Simulation summary

1. tetragonal SnAu2Mn6 (P4/mmm, No. 123): DFT-r2SCAN stabilisation of the most favourable collinear or non-collinear magnetic structure with respect to FM 265 meV per magnetic atom